Computed values

- C in P43212: PET-MAD-S 1.6 (machine-learned potential) volume of the unit cell (12 atoms) 67.42 Å³
- Br1 H4 I1 Li2 O2 in Pmm2: DFT (PBEsol) unit cell volume (10 atoms) 136.3 Å³
- BaZr$_6$Pb intermetallic in Cmcm: r2SCAN meta-GGA unit-cell volume 878.7 Å³, number of formula units Z 4
- CuIn2AsS2 in I-4m2: DFT (PBEsol) unit-cell volume (Z = 2) 277.3 Å³
- sodium tin antimonide (Na$_5$SnSb) in R3m: DFT (PBE) cell volume (hexagonal axes, Z = 3) 580.9 Å³
- vanadium manganese silicide (VMn$_2$Si) in P4/mmm: WC cell volume V 44.60 Å³, number of formula units Z 1, volume per atom 11.15 Å³
- Ba$_2$Ni$_4$In$_3$Ga intermetallic in P$\bar{4}$m2: DFT (PBEsol) volume of the conventional unit cell 209.7 Å³, number of formula units Z 1, volume per atom 20.97 Å³
- tantalum tungsten chromium phosphide (TaWCrP$_3$) in P3m1: DFT-LDA unit cell volume 82.36 Å³, number of formula units Z 1
- yttrium tantalum platinum silicide (Y$_2$TaPt$_4$Si$_3$) in P$\bar{4}$m2: r2SCAN meta-GGA unit cell volume (Z = 1) 179.0 Å³, volume per atom 17.90 Å³
- scandium ruthenium antimonide (ScRuSb) in Pnma: r2SCAN meta-GGA unit cell volume (Z = 4) 229.8 Å³
- barium europium oxide (BaEuO$_2$) in Fd$\bar{3}$m: DFT (PBE) cell volume V (Z = 16) 1189 Å³, volume per atom 18.58 Å³
- hafnium zirconium sulfide (Hf$_2$ZrS$_6$) in P$\bar{3}$m1: DFT (PBE) unit cell volume (9 atoms) 181.6 Å³